Calculated properties

InxGa1−xAs (x = 0.875)/In0.625Al0.3125Ga0.0625As0.5P0.5, (001) orientation, at the in-plane lattice constant of In0.875Ga0.125As / HSE06+SOC / electron barrier from the first layer into the second: 0.615 eV / hole barrier from the first layer into the second: 0.210 eV / computed first layer's gap: 0.341 eV / computed second layer's gap: 1.166 eV